Ga2Na2S2SeTe [Pm] by DFT (r2SCAN) → cell volume V (8 atoms) 222.3 Å³